r2SCAN+rVV10 predicts that PdO2 in R-3m, no. 166 (300 K) has a median free path (heat carriers) of 230 nm, a median speed (heat carriers) of 4.6 km/s and a median lifetime (heat carriers) of 33 ps.
DFT (r2SCAN) predicts that GaO in Imm2 (at 300 K) has a median free path (heat carriers) of 76 nm, a median speed (heat carriers) of 2.9 km/s and a median lifetime (heat carriers) of 23 ps.
DFT (r2SCAN) predicts that Ga3AlP4 in I-42m (at 600 K) has a median free path (heat carriers) of 330 nm, a median speed (heat carriers) of 3.4 km/s and a median lifetime (heat carriers) of 94 ps.
r2SCAN+rVV10 predicts that SrCd2As2 in P-3m1 (at 300 K) has a median free path (heat carriers) of 49 nm, a median speed (heat carriers) of 2.1 km/s and a median lifetime (heat carriers) of 22 ps.
r2SCAN+U gives CoZnCuF6 in C2/c, no. 15 (300 K) a median free path (heat carriers) of 13 nm, a median speed (heat carriers) of 2.4 km/s and a median lifetime (heat carriers) of 4.8 ps.
DFT (r2SCAN) predicts that Dy2Na2B2TeO10 in P2_1/c, no. 14 (300 K) has a median free path (heat carriers) of 32 nm, a median speed (heat carriers) of 2.7 km/s and a median lifetime (heat carriers) of 9.8 ps.
r2SCAN+rVV10 gives Ba2HBr2F in P-4m2, no. 115 (600 K) a median free path (heat carriers) of 7.8 nm, a median speed (heat carriers) of 1.7 km/s and a median lifetime (heat carriers) of 4.6 ps.
r2SCAN+U gives MnMgAg2O4 in P2/m, no. 10 (600 K) a median free path (heat carriers) of 15 nm, a median speed (heat carriers) of 3.9 km/s and a median lifetime (heat carriers) of 4.1 ps.
DFT (r2SCAN) predicts that Sc2Te3O9 in P6_3/m, no. 176 (600 K) has a median free path (heat carriers) of 10 nm, a median speed (heat carriers) of 2.0 km/s and a median lifetime (heat carriers) of 4.6 ps.
r2SCAN+rVV10 gives Ca3TeS2 in P-3m1, no. 164 (300 K) a median free path (heat carriers) of 23 nm, a median speed (heat carriers) of 2.4 km/s and a median lifetime (heat carriers) of 10 ps.
DFT (r2SCAN) predicts that Gd2S3 in Pnma, no. 62 (600 K) has a median free path (heat carriers) of 11 nm, a median speed (heat carriers) of 2.3 km/s and a median lifetime (heat carriers) of 3.9 ps.
r2SCAN+U predicts that Sr4MnTiO8 in Cmmm (at 600 K) has a median free path (heat carriers) of 18 nm, a median speed (heat carriers) of 3.7 km/s and a median lifetime (heat carriers) of 5.0 ps.